DFT results

NdZnSbO (P4/nmm) (temperature: 600, doping: 20) was studied in r²SCAN (remark: 4f levels left out), where its two-signed Seebeck coefficient S (T = 600 K) equals 0 uV/K and its p-type power factor along the optimal axis relative to the polycrystalline average equals 1.49.